Calculated properties

Within DFT (r2SCAN), tetragonal Sr2AgSn [P4/mmm, No. 123] is found to have an electric field gradient Vzz at Sn of -20.8 ×10²¹ V/m² and a tin electric field gradient (EFG) asymmetry parameter of 0.00. Within DFT (r2SCAN), Sc6In2ON [Fm-3m] is found to have an electric field gradient Vzz at Sc of -4.54 ×10²¹ V/m², a scandium electric field gradient (EFG) asymmetry parameter of 0.00, a Sc quadrupolar coupling constant CQ (absolute value) of 24.1 MHz, a highest ν_NQR(Sc) of 5.17 MHz, an electric field gradient Vzz at In of 0.00 ×10²¹ V/m² and an electric field gradient Vzz at O of 0.00 ×10²¹ V/m². orthorhombic ZrNbAs [Pnma, No. 62] was studied in DFT (r2SCAN), where its electric field gradient Vzz at Zr equals 2.04 ×10²¹ V/m², its zirconium electric field gradient (EFG) asymmetry parameter equals 0.96, its Zr quadrupolar coupling constant CQ (absolute value) equals 8.70 MHz, its highest ν_NQR(Zr) equals 2.31 MHz, its electric field gradient Vzz at Nb equals -5.22 ×10²¹ V/m² and its niobium electric field gradient (EFG) asymmetry parameter equals 0.35. Within r2SCAN+rVV10, monoclinic Pb(XeF2)3(AsF6)2 [C2/m, No. 12] is found to have an electric field gradient Vzz at Pb of 4.06 ×10²¹ V/m² and a lead electric field gradient (EFG) asymmetry parameter of 0.01. monoclinic Tl2Ca3Cl8 [C2/m, No. 12] was studied in r2SCAN+rVV10, where its electric field gradient Vzz at Tl equals -4.45 ×10²¹ V/m² and its thallium electric field gradient (EFG) asymmetry parameter equals 0.07. orthorhombic LiCdNbO4 [Cmcm, No. 63] was studied in DFT (r2SCAN), where its electric field gradient Vzz at Li equals -0.195 ×10²¹ V/m², its lithium electric field gradient (EFG) asymmetry parameter equals 0.12, its Li quadrupolar coupling constant CQ (absolute value) equals 0.189 MHz, its highest ν_NQR(Li) equals 0.095 MHz, its electric field gradient Vzz at Cd equals -3.77 ×10²¹ V/m² and its cadmium electric field gradient (EFG) asymmetry parameter equals 0.91. monoclinic Y2VCoSi2C [Cm, No. 8] was studied in DFT (r2SCAN), where its electric field gradient Vzz at V equals -4.97 ×10²¹ V/m², its vanadium electric field gradient (EFG) asymmetry parameter equals 0.88, its V quadrupolar coupling constant CQ (absolute value) equals 6.25 MHz, its highest ν_NQR(V) equals 1.23 MHz, its electric field gradient Vzz at Co equals -1.42 ×10²¹ V/m² and its cobalt electric field gradient (EFG) asymmetry parameter equals 0.96. Ca2NiGa3 [P63/mmc] was studied in DFT (r2SCAN), where its electric field gradient Vzz at Ca equals 1.51 ×10²¹ V/m², its calcium electric field gradient (EFG) asymmetry parameter equals 0.00, its Ca quadrupolar coupling constant CQ (absolute value) equals 1.49 MHz, its highest ν_NQR(Ca) equals 0.320 MHz, its electric field gradient Vzz at Ni equals 1.71 ×10²¹ V/m² and its nickel electric field gradient (EFG) asymmetry parameter equals 0.00. Within r2SCAN+rVV10, monoclinic C2H6O6S2Zn [Cc, No. 9] is found to have an electric field gradient Vzz at Zn of -2.84 ×10²¹ V/m², a zinc electric field gradient (EFG) asymmetry parameter of 0.39, a Zn quadrupolar coupling constant CQ (absolute value) of 8.37 MHz and a highest ν_NQR(Zn) of 2.44 MHz. Within r2SCAN+rVV10, trigonal NaTl3Be2Cl8 [P-3m1, No. 164] is found to have an electric field gradient Vzz at Na of -0.22 ×10²¹ V/m², a sodium electric field gradient (EFG) asymmetry parameter of 0.00, a Na quadrupolar coupling constant CQ (absolute value) of 0.559 MHz, a highest ν_NQR(Na) of 0.279 MHz, an electric field gradient Vzz at Be of -0.185 ×10²¹ V/m² and a beryllium electric field gradient (EFG) asymmetry parameter of 0.00. trigonal TlMnRuO6 [P312, No. 149] was studied in DFT (r2SCAN), where its electric field gradient Vzz at Tl equals -4.39 ×10²¹ V/m², its thallium electric field gradient (EFG) asymmetry parameter equals 0.36, its electric field gradient Vzz at Mn equals 0.89 ×10²¹ V/m², its manganese electric field gradient (EFG) asymmetry parameter equals 0.12, its Mn quadrupolar coupling constant CQ (absolute value) equals 7.12 MHz and its highest ν_NQR(Mn) equals 2.13 MHz. monoclinic LiMn(AsO4)(CO3) [P21, No. 4] was studied in r2SCAN+U, where its electric field gradient Vzz at Li equals -0.155 ×10²¹ V/m², its lithium electric field gradient (EFG) asymmetry parameter equals 0.67, its Li quadrupolar coupling constant CQ (absolute value) equals 0.150 MHz, its highest ν_NQR(Li) equals 0.080 MHz, its electric field gradient Vzz at Mn equals 0.88 ×10²¹ V/m² and its manganese electric field gradient (EFG) asymmetry parameter equals 0.35.